DFT results

At the DFT (r2SCAN) level, tetragonal BeO4W (space group I4_1/amd) (temperature: 300) shows a LTC in the direction of easiest heat flow at 300 K from the phonon Boltzmann equation at the r2SCAN level of 23.97 W m-1 K-1, an isotopically pure average lattice thermal conductivity at 300 K (r2SCAN, BTE) of 22.82 W m-1 K-1, a four-phonon (4ph) share of scattering among the phonons responsible for heat transport at 300 K from the Peierls–Boltzmann equation in r2SCAN of 2.5 %, a cutoff MFP giving half of the total lattice thermal conductivity at 300 K by the BTE with the r2SCAN meta-GGA of 88.6 nm, an a-axis lattice thermal conductivity at 300 K (r2SCAN, phonon BTE) of 23.97 W m-1 K-1 and a κ_lat,b (300 K, BTE, r2SCAN) of 23.97 W m-1 K-1.

At the DFT (r2SCAN) level, rhombohedral CuLuO2 (space group R-3m) (temperature: 300) shows a LTC in the direction of easiest heat flow at 300 K from the phonon Boltzmann equation at the r2SCAN level of 22.14 W m-1 K-1, an isotopically pure average lattice thermal conductivity at 300 K (r2SCAN, BTE) of 20.41 W m-1 K-1, a four-phonon (4ph) share of scattering among the phonons responsible for heat transport at 300 K from the Peierls–Boltzmann equation in r2SCAN of 14.9 %, a cutoff MFP giving half of the total lattice thermal conductivity at 300 K by the BTE with the r2SCAN meta-GGA of 168.3 nm, an a-axis lattice thermal conductivity at 300 K (r2SCAN, phonon BTE) of 19.25 W m-1 K-1 and a κ_lat,b (300 K, BTE, r2SCAN) of 19.25 W m-1 K-1.

According to r²SCAN+rVV10, tetragonal Sb2Zn (space group P4_12_12) (temperature: 300) has a LTC in the direction of easiest heat flow at 300 K from the phonon Boltzmann equation at the r2SCAN level of 6.89 W m-1 K-1, an isotopically pure average lattice thermal conductivity at 300 K (r2SCAN, BTE) of 6.35 W m-1 K-1, a four-phonon (4ph) share of scattering among the phonons responsible for heat transport at 300 K from the Peierls–Boltzmann equation in r2SCAN of 9.1 %, a cutoff MFP giving half of the total lattice thermal conductivity at 300 K by the BTE with the r2SCAN meta-GGA of 186.6 nm, an a-axis lattice thermal conductivity at 300 K (r2SCAN, phonon BTE) of 6.89 W m-1 K-1 and a κ_lat,b (300 K, BTE, r2SCAN) of 6.89 W m-1 K-1.

According to DFT (r2SCAN), tetragonal Al2BeN4Si (space group I-42m) (temperature: 300, grain: 20) has a LTC in the direction of easiest heat flow at 300 K from the phonon Boltzmann equation at the r2SCAN level of 118.95 W m-1 K-1, an isotopically pure average lattice thermal conductivity at 300 K (r2SCAN, BTE) of 108.50 W m-1 K-1, a four-phonon (4ph) share of scattering among the phonons responsible for heat transport at 300 K from the Peierls–Boltzmann equation in r2SCAN of 2.0 %, a cutoff MFP giving half of the total lattice thermal conductivity at 300 K by the BTE with the r2SCAN meta-GGA of 125.4 nm, an a-axis lattice thermal conductivity at 300 K (r2SCAN, phonon BTE) of 101.61 W m-1 K-1 and a κ_lat,b (300 K, BTE, r2SCAN) of 101.61 W m-1 K-1.

According to DFT (r2SCAN), tetragonal GeS2 (space group I-42d) has a LTC in the direction of easiest heat flow at 300 K from the phonon Boltzmann equation at the r2SCAN level of 8.99 W m-1 K-1.

According to DFT (r2SCAN), Hg2PbSiP4 (space group I-4) has a LTC in the direction of easiest heat flow at 300 K from the phonon Boltzmann equation at the r2SCAN level of 1.87 W m-1 K-1.

At the r²SCAN+rVV10 level, orthorhombic MgGeN2 (space group Pna21) shows a LTC in the direction of easiest heat flow at 300 K from the phonon Boltzmann equation at the r2SCAN level of 68.74 W m-1 K-1.

At the DFT (r2SCAN) level, tetragonal ordered Ge0.75Si0.25 (space group P-4m2) (temperature: 300) shows a LTC in the direction of easiest heat flow at 300 K from the phonon Boltzmann equation at the r2SCAN level of 57.76 W m-1 K-1, an isotopically pure average lattice thermal conductivity at 300 K (r2SCAN, BTE) of 64.01 W m-1 K-1, a four-phonon (4ph) share of scattering among the phonons responsible for heat transport at 300 K from the Peierls–Boltzmann equation in r2SCAN of 6.9 %, a cutoff MFP giving half of the total lattice thermal conductivity at 300 K by the BTE with the r2SCAN meta-GGA of 428.4 nm, an a-axis lattice thermal conductivity at 300 K (r2SCAN, phonon BTE) of 57.76 W m-1 K-1 and a κ_lat,b (300 K, BTE, r2SCAN) of 57.76 W m-1 K-1.

At the DFT (r2SCAN) level, rhombohedral In3NO3 (space group R-3m) (temperature: 300) shows a LTC in the direction of easiest heat flow at 300 K from the phonon Boltzmann equation at the r2SCAN level of 20.56 W m-1 K-1, an isotopically pure average lattice thermal conductivity at 300 K (r2SCAN, BTE) of 19.33 W m-1 K-1, a four-phonon (4ph) share of scattering among the phonons responsible for heat transport at 300 K from the Peierls–Boltzmann equation in r2SCAN of 6.4 %, a cutoff MFP giving half of the total lattice thermal conductivity at 300 K by the BTE with the r2SCAN meta-GGA of 215.0 nm, an a-axis lattice thermal conductivity at 300 K (r2SCAN, phonon BTE) of 18.68 W m-1 K-1 and a κ_lat,b (300 K, BTE, r2SCAN) of 18.68 W m-1 K-1.

At the DFT (r2SCAN) level, monoclinic CdCu2S3SnTe (space group Cm) shows a LTC in the direction of easiest heat flow at 300 K from the phonon Boltzmann equation at the r2SCAN level of 4.73 W m-1 K-1.